Simulation summary

r2SCAN meta-GGA gives Mg8RhCu2 (C2/m) an unscreened intraband plasma energy of 5.79 eV, a smallest principal Drude plasma energy ħω_p of 4.99 eV, a ħω of the lowest plasmon of 12.06 eV, a LSPR quality factor −ε′/ε″ (λ = 633 nm) of 0.63, an opaque-surface solar absorptance α_sol of 24 % and a visible light transmission (VLT) through a 10 nm film of 22 %.